{"formula": "AlN", "sg": "F-43m", "xc": "PBEsol, with HSE06's band energies", "hole momentum relaxation time [fs]": 20, "hole mobility along the highest-mobility axis (full matrix elements) [cm2/V·s]": 26, "absolute value of the Seebeck coefficient S at p = 10¹⁸ cm⁻³ (p-type, same model) [μV K⁻¹]": 700, "density of states effective mass m*d of holes from HSE06 bands [m₀]": 7.01, "μ(m*_DOS/m0)^(3/2) for electrons [cm2/V·s]": 390, "weighted hole mobility μ(m*_DOS/me)^(3/2) [cm2/V·s]": 480}
{"formula": "beta-GaN", "xc": "PBEsol, with HSE06's band energies", "hole momentum relaxation time [fs]": 55, "hole mobility along the highest-mobility axis (full matrix elements) [cm2/V·s]": 98, "absolute value of the Seebeck coefficient S at p = 10¹⁸ cm⁻³ (p-type, same model) [μV K⁻¹]": 580, "density of states effective mass m*d of holes from HSE06 bands [m₀]": 2.44, "μ(m*_DOS/m0)^(3/2) for electrons [cm2/V·s]": 180, "weighted hole mobility μ(m*_DOS/me)^(3/2) [cm2/V·s]": 370}